DFT results

| Compound | Space group | Case | Functional | Vacuum work function [eV] |
|---|---|---|---|---|
| Sr$_2$Sn(101) surface | Pnma, No. 62 | Sr termination above Sn | DFT-r2SCAN | 2.91 |